Calculated properties

Within r2SCAN+U+rVV10, Cs3Mo2I9 (P63/mmc) is found to have an E_above_hull of 0.0 meV per atom, a crystallographic density Dx of 4.94 g/cc and a DFT+SOC formation energy of -1.070 eV/atom.
Within r2SCAN, SmP5O14 (P21/c) (remark: 4f levels left out) is found to have an E_above_hull of 0.0 meV per atom and a crystallographic density Dx of 3.45 g/cc.
Within r2SCAN+rVV10, Tl2SnSeS (P21/m) is found to have an E_above_hull of 14 meV per atom, a cohesive energy per atom of 3.24 eV/atom, a crystallographic density Dx of 7.00 g/cc and a DFT+SOC formation energy of -0.400 eV/atom.
Ca2FeCrO5 (Pnma) was studied in r2SCAN+U, where its E_above_hull equals 10 meV per atom and its crystallographic density Dx equals 4.06 g/cc.
Within r2SCAN+rVV10, BiNF3 (C2/c) is found to have an E_above_hull of 121 meV per atom, a cohesive energy per atom of 4.03 eV/atom, a crystallographic density Dx of 5.85 g/cc and a DFT+SOC formation energy of -1.914 eV/atom.
Tl2USnSe4 (P2/m) was studied in r2SCAN+rVV10, where its E_above_hull equals 8 meV per atom, its cohesive energy per atom equals 4.01 eV/atom and its crystallographic density Dx equals 7.59 g/cc.
Within r2SCAN+U, BiMg2CrO6 (Cmcm) is found to have an E_above_hull of 58 meV per atom, a crystallographic density Dx of 5.10 g/cc and a DFT+SOC formation energy of -2.162 eV/atom.
Within r2SCAN+rVV10, BaUCuAs3 (Cmcm) is found to have an E_above_hull of 40 meV per atom, a cohesive energy per atom of 4.46 eV/atom, a crystallographic density Dx of 7.38 g/cc and a DFT+SOC formation energy of -0.896 eV/atom.